Computed values

[SevenNet-l3i5+D3(BJ) (machine-learned potential)] BeHg5Te6 (space group Cm): volume of the conventional unit cell = 781.9 Å³, number of atoms in the cell = 24
[Stillinger-Weber (force field)] hexagonal diamond Si (space group P63/mmc): volume of the conventional unit cell (4 atoms) = 80.09 Å³, volume per atom = 20.02 Å³
[PET-OMat-S (machine-learned potential)] Au2Ta2P3Cl3 (space group Amm2): volume of the conventional unit cell (Z = 2) = 395.6 Å³, volume per atom = 19.78 Å³
[r²SCAN] SrMg9In3 (space group C2/m): volume of the conventional unit cell = 636.0 Å³, number of formula units Z = 2, volume per atom = 24.46 Å³
[HSE12s+SOC] BaPtSnGe2 (space group Fmm2): volume of the conventional unit cell (20 atoms) = 464.4 Å³
[r²SCAN] CaPdO3 (space group P63mc): volume of the conventional unit cell = 134.3 Å³, number of formula units Z = 2
[MACE-MPA-0+D3(BJ) (machine-learned potential)] Hf2S3Se (space group P3m1): volume of the conventional unit cell = 132.9 Å³, number of atoms in the cell = 6, volume per atom = 22.16 Å³
[r²SCAN] MoNiB2 (space group Pnma): volume of the conventional unit cell = 145.4 Å³, number of atoms in the cell = 16
[PBEsol] Ba2NCl (space group R-3m): volume of the conventional unit cell (hexagonal axes, Z = 3) = 323.5 Å³, volume per atom = 26.96 Å³
[r²SCAN] Ba2Au3In (space group Fmmm): volume of the conventional unit cell = 1432 Å³, number of formula units Z = 8, volume per atom = 29.83 Å³
[r2SCAN+rVV10] C12H6Cl2N4O5 (space group P-1): volume of the conventional unit cell (Z = 2) = 677.4 Å³
[optPBE-vdW] C4N5S3 (space group P-1): volume of the conventional unit cell (24 atoms) = 342.0 Å³